At the r2SCAN level, the (101̄0) hexagonal B₄Rh₆Sr surface (space group P6/mmm, #191) shows an adsorption energy of whole CH4 in r2SCAN of -0.18 eV.